Calculated properties

Co₃Al₂B₂(061) surface (Cmmm), B-terminated, with Co beneath / r2SCAN / atom-projected moment m of the Co atoms closest to the surface 1.12 μ_B
U2Co2In (P4/mbm), (100) surface, ending in U over Co / r2SCAN / atom-projected moment m of the U atoms closest to the surface 2.44 μ_B / atom-projected moment m of the Co atoms closest to the surface 0.81 μ_B